{"compound": "CoC₄O₄·6H₂O", "space_group": "#14", "method": "r2SCAN+U+rVV10", "n-type DOS effective mass [m0]": 2.9, "CB effective density of states at room temperature [cm^-3]": 1.3e+20, "energy distance to the next-lowest conduction band with the same spin orientation [eV]": 0.05, "E_CBM(opposite spin) − E_CBM [eV]": 0.02, "hole effective mass [m0]": 20, "valence-band density-of-states effective mass [m0]": 11}
{"compound": "AcYNa₂F₈", "space_group": "#119", "method": "r²SCAN", "n-type DOS effective mass [m0]": 0.57, "CB effective density of states at room temperature [cm^-3]": 1.1e+19, "energy of the next conduction band above the lowest one [eV]": 0.80, "hole effective mass [m0]": 4.3, "valence-band density-of-states effective mass [m0]": 6.6, "300 K effective density of valence-band states NV [cm^-3]": 4.3e+20}
{"compound": "PtGeO₄", "space_group": "#10", "method": "r²SCAN", "n-type DOS effective mass [m0]": 0.97, "CB effective density of states at room temperature [cm^-3]": 2.4e+19, "energy of the next conduction band above the lowest one [eV]": 2.55, "hole effective mass [m0]": 1.5, "valence-band density-of-states effective mass [m0]": 3.3, "300 K effective density of valence-band states NV [cm^-3]": 1.5e+20}
{"compound": "AuYEuTe₃", "space_group": "#63", "method": "r2SCAN+rVV10", "n-type DOS effective mass [m0]": 0.55, "CB effective density of states at room temperature [cm^-3]": 1e+19, "energy distance to the next-lowest conduction band with the same spin orientation [eV]": 0.08, "E_CBM(opposite spin) − E_CBM [eV]": 0.14, "hole effective mass [m0]": 6.8, "valence-band density-of-states effective mass [m0]": 4.4}
{"compound": "Tl2SrTe2", "space_group": "R-3m", "method": "r2SCAN+rVV10", "n-type DOS effective mass [m0]": 1.3, "CB effective density of states at room temperature [cm^-3]": 3.5e+19, "energy of the next conduction band above the lowest one [eV]": 0.45, "hole effective mass [m0]": 0.32, "valence-band density-of-states effective mass [m0]": 0.31, "300 K effective density of valence-band states NV [cm^-3]": 4.4e+18}
{"compound": "AgLaBaTe₃", "space_group": "#63", "method": "r2SCAN+rVV10", "n-type DOS effective mass [m0]": 0.75, "CB effective density of states at room temperature [cm^-3]": 1.6e+19, "energy of the next conduction band above the lowest one [eV]": 0.20, "hole effective mass [m0]": 0.72, "valence-band density-of-states effective mass [m0]": 0.90, "300 K effective density of valence-band states NV [cm^-3]": 2.1e+19}
{"compound": "VTlAsI₆", "space_group": "#149", "method": "r2SCAN+U+rVV10", "n-type DOS effective mass [m0]": 3.1, "CB effective density of states at room temperature [cm^-3]": 1.4e+20, "energy distance to the next-lowest conduction band with the same spin orientation [eV]": 0.00, "hole effective mass [m0]": 6.8, "valence-band density-of-states effective mass [m0]": 7.2, "300 K effective density of valence-band states NV [cm^-3]": 4.9e+20}
{"compound": "Ba3H5I", "space_group": "Cmcm", "method": "r²SCAN", "n-type DOS effective mass [m0]": 0.88, "CB effective density of states at room temperature [cm^-3]": 2.1e+19, "energy of the next conduction band above the lowest one [eV]": 0.39, "hole effective mass [m0]": 1.2, "valence-band density-of-states effective mass [m0]": 1.7, "300 K effective density of valence-band states NV [cm^-3]": 5.7e+19}
{"compound": "SrLiTeI", "space_group": "#166", "method": "r2SCAN+rVV10", "n-type DOS effective mass [m0]": 1.5, "CB effective density of states at room temperature [cm^-3]": 4.7e+19, "energy of the next conduction band above the lowest one [eV]": 0.12, "hole effective mass [m0]": 1.5, "valence-band density-of-states effective mass [m0]": 2.6, "300 K effective density of valence-band states NV [cm^-3]": 1.1e+20}
{"compound": "Sc2SnSe4", "space_group": "Fd-3m", "method": "r2SCAN+rVV10", "n-type DOS effective mass [m0]": 1.1, "CB effective density of states at room temperature [cm^-3]": 3.1e+19, "energy of the next conduction band above the lowest one [eV]": 0.00, "hole effective mass [m0]": 0.58, "valence-band density-of-states effective mass [m0]": 3.5, "300 K effective density of valence-band states NV [cm^-3]": 1.7e+20}
{"compound": "Fe2Cr3O12", "space_group": "P21/c", "method": "r2SCAN+U", "n-type DOS effective mass [m0]": 12, "CB effective density of states at room temperature [cm^-3]": 1.1e+21, "energy distance to the next-lowest conduction band with the same spin orientation [eV]": 0.00, "hole effective mass [m0]": 33, "valence-band density-of-states effective mass [m0]": 15, "300 K effective density of valence-band states NV [cm^-3]": 1.4e+21}
{"compound": "Li2TlBi3S6", "space_group": "C2/m", "method": "r²SCAN", "n-type DOS effective mass [m0]": 0.26, "CB effective density of states at room temperature [cm^-3]": 3.3e+18, "energy of the next conduction band above the lowest one [eV]": 1.06, "hole effective mass [m0]": 0.39, "valence-band density-of-states effective mass [m0]": 0.78, "300 K effective density of valence-band states NV [cm^-3]": 1.7e+19}
{"compound": "MnTi3V2(PO4)6", "space_group": "R3", "method": "r2SCAN+U", "n-type DOS effective mass [m0]": 5.4, "CB effective density of states at room temperature [cm^-3]": 3.2e+20, "energy distance to the next-lowest conduction band with the same spin orientation [eV]": 0.06, "E_CBM(opposite spin) − E_CBM [eV]": 0.13, "valence-band density-of-states effective mass [m0]": 20, "300 K effective density of valence-band states NV [cm^-3]": 2.3e+21}
{"compound": "Gd₂NBr₃", "space_group": "#2", "method": "r2SCAN+rVV10", "n-type DOS effective mass [m0]": 5.5, "CB effective density of states at room temperature [cm^-3]": 3.3e+20, "energy distance to the next-lowest conduction band with the same spin orientation [eV]": 0.00, "E_CBM(opposite spin) − E_CBM [eV]": 0.03, "hole effective mass [m0]": 2.8, "valence-band density-of-states effective mass [m0]": 4.4}
{"compound": "BiMg₂O₆As", "space_group": "#63", "method": "r²SCAN", "n-type DOS effective mass [m0]": 2.2, "CB effective density of states at room temperature [cm^-3]": 8.4e+19, "energy of the next conduction band above the lowest one [eV]": 0.93, "hole effective mass [m0]": 3.4, "valence-band density-of-states effective mass [m0]": 7.0, "300 K effective density of valence-band states NV [cm^-3]": 4.6e+20}
{"compound": "Tb₂PmLi₃Se₆", "space_group": "#12", "method": "r²SCAN", "n-type DOS effective mass [m0]": 1.1, "CB effective density of states at room temperature [cm^-3]": 3.1e+19, "energy of the next conduction band above the lowest one [eV]": 0.54, "hole effective mass [m0]": 0.76, "valence-band density-of-states effective mass [m0]": 1.9, "300 K effective density of valence-band states NV [cm^-3]": 6.6e+19}